calcium yttrium telluride (Ca2Y3Te6) [C2/m] / r2SCAN+rVV10 / interband ε2 (0.5 eV): 0.07 / interband ε2 (0.75 eV): 0.02 / interband ε2 (1 eV): 0.01 / interband ε2 (1.25 eV): 0.04 / interband ε2 (1.5 eV): 0.07 / interband ε2 (2 eV): 0.27
Cl2 La3 Si3 [C2/m], p-type transport / HSE06 + spin-orbit coupling / Seebeck coefficient at 300 K (doping 1e+18 per cm³): -3 μV/K / Seebeck coefficient at 300 K (doping 1e+19 per cm³): -3 μV/K / Seebeck coefficient at 300 K (doping 1e+20 per cm³): -3 μV/K / Seebeck coefficient at 300 K (doping 1e+21 per cm³): -14 μV/K